Simulation summary

With DFT-r2SCAN, we obtain for Ga2CuRh4Cr (P4/mmm, No. 123) a volume of the unit cell of 106.2 Å³ and a number of formula units Z of 1.

Calculations on LaBiFe2O6 (R3) with DFT-PBEsol yield a volume of the unit cell (hexagonal axes) of 339.3 Å³, a number of formula units Z of 3 and a volume per atom of 11.31 Å³.

Calculations on AgH4WNTe4 (I-4) with PET-OMAD-S+D3(BJ) (machine-learned potential) yield a volume of the unit cell of 424.8 Å³ and a number of atoms in the cell of 22.

With r²SCAN+rVV10, we obtain for InAg2SbO6 (Pnnn, No. 48) a volume of the unit cell of 481.2 Å³ and a number of formula units Z of 4.